tetragonal AgLi₂SO₄F [P4̄2m, #111] / HSE06 / density 3.632 g/cm³ / mean distance to the nearest neighbour 1.847 Å / lattice constant a 4.824 Å / lattice constant c 4.652 Å / mean distance from Ag to its 6 nearest neighbours 2.377 Å / mean distance from Li to its 6 nearest neighbours 2.331 Å
tetragonal GaMg₂Lu₃Ge₂O₁₂ [I4₁/acd, #142] / r²SCAN / density 7.17 g/cm³ / energy above competing phases -11 meV/atom / cohesive energy 5.98 eV/atom
amorphous Al57Si33Y10 oxide / r2SCAN+rVV10 (remark: a learned potential made the glass) / density 3.069 g/cm³ / Young's modulus 107.973 GPa / mean coordination of the cations 4.496 / mean bond length 1.830 Å / formation energy -3.186 eV/atom
monoclinic C₉H₁₆N₂O₄S [P2₁, #4] / r2SCAN+rVV10 / density 1.56 g/cm³
amorphous Fe60Co29Nb11 / r²SCAN (remark: a learned potential made the glass; some cells are partly ordered) / density 8.17 g/cm³
glassy Zn₀.₅₄Sn₀.₄₆O₁.₄₆ / r2SCAN+rVV10 (remark: a learned potential made the glass) / density 6.24 g/cm³
tetragonal W₂V₅Ti [I4/mmm, #139] / r²SCAN / density 9.69 g/cm³
monoclinic Tl₄GeS₄ [Cc, #9] / r²SCAN / density 6.55 g/cm³ / energy above competing phases -26 meV/atom / cohesive energy 3.18 eV/atom [measured: Tl4GeS4 (monoclinic): density = 6.84 g/cm³ (X-ray density)]
trigonal BiCoP₂O₈ [P3̄m1, #164] / r2SCAN+U / density 5.12 g/cm³
trigonal ordered K₀.₅Na₀.₅TiTe₂ [P3̄m1, #164] / r²SCAN / density 4.82 g/cm³ / energy above competing phases 12 meV/atom / cohesive energy 3.56 eV/atom
orthorhombic Cu₂ThAs₂ [Pnma, #62] / r²SCAN / density 9.00 g/cm³ / energy above competing phases -11 meV/atom / cohesive energy 4.66 eV/atom / states at Fermi level 0.08 per eV per atom
monoclinic ordered GaAs₀.₈P₀.₂ [P2₁, #4] / r2SCAN+rVV10 / density 5.13 g/cm³ / energy above competing phases 13 meV/atom / cohesive energy 3.54 eV/atom
rhombohedral Hf₃ScN₄ [R3̄m, #166] / LDA / density 11.94 g/cm³ / energy above competing phases 13 meV/atom / states at Fermi level 0.27 per eV per atom
monoclinic Ga₃PdLa₂ [Cm, #8] / r²SCAN / density 7.30 g/cm³ / energy above competing phases 51 meV/atom / cohesive energy 4.22 eV/atom / states at Fermi level 0.75 per eV per atom
delafossite CuLaO₂ [R3̄m, #166] / r2SCAN+rVV10 / density 5.43 g/cm³ / energy above competing phases 55 meV/atom / cohesive energy 6.01 eV/atom
rhombohedral RuZrRhScTe₂ [R3m, #160] / r²SCAN / density 7.97 g/cm³ / energy above competing phases 11 meV/atom / cohesive energy 5.33 eV/atom
CoNi4Zn2Si8 [R-3m] / r²SCAN / density 5.49 g/cm³ / energy above competing phases 37 meV/atom / cohesive energy 4.59 eV/atom / states at Fermi level 0.29 per eV per atom
tetragonal SnAg₃Ba [I4mm, #107] / r²SCAN / density 7.36 g/cm³
orthorhombic Ca₄P₂Se [Cmcm, #63] / r²SCAN / density 2.62 g/cm³ / energy above competing phases 58 meV/atom / cohesive energy 4.08 eV/atom
orthorhombic WTiInN₂ [Amm2, #38] / r²SCAN / density 8.94 g/cm³ / cohesive energy 5.84 eV/atom / states at Fermi level 0.32 per eV per atom
orthorhombic Al₄IrLa [Pmma, #51] / r²SCAN / density 6.32 g/cm³ / cohesive energy 4.99 eV/atom / states at Fermi level 0.161 per eV per atom
glassy Ge₁₄Sb₅Te₈₁ / r2SCAN+rVV10 (remark: a learned potential made the glass) / density 5.55 g/cm³
monoclinic ScPb₅KO₁₂ [C2/m, #12] / r2SCAN+rVV10 / density 7.31 g/cm³ / energy above competing phases 34 meV/atom / cohesive energy 4.35 eV/atom
LiFe2Pt9 [P4/mmm] / r²SCAN / density 17.85 g/cm³ / energy above competing phases 9 meV/atom / cohesive energy 5.52 eV/atom / states at Fermi level 0.65 per eV per atom